## rhombohedral CuNbN2 (space group R-3m, #166), conduction electrons
HSE06 + spin-orbit coupling results
S (300 K, doping 1e+18 cm⁻³): -500 μV/K
S (300 K, doping 1e+19 cm⁻³): -304 μV/K
S (300 K, doping 1e+20 cm⁻³): -133 μV/K
S (300 K, doping 1e+21 cm⁻³): -49 μV/K

## orthorhombic Ba2Ta2O7 (space group Imma, #74), conduction electrons
HSE06 + spin-orbit coupling results
S (300 K, doping 1e+18 cm⁻³): -446 μV/K
S (300 K, doping 1e+19 cm⁻³): -253 μV/K
S (300 K, doping 1e+20 cm⁻³): -98 μV/K
S (300 K, doping 1e+21 cm⁻³): -45 μV/K